crystal; space group; method; frequency increase Δω of the highest Raman mode on a linear contraction of 1% [cm^-1]
WGeAs; #12; GGA-PBEsol; 16.4
BeSnSb2; I-42d; r2SCAN+rVV10; 25.4